compound	space group	theory	p-type doping limit relative to the valence band maximum [eV]	n-type Fermi-level pinning position below the conduction band edge [eV]
SSe$_7$Zr$_4$	P3m1	the study of doping limits (r²SCAN+rVV10, against HSE06's band edges)	0.26	-0.81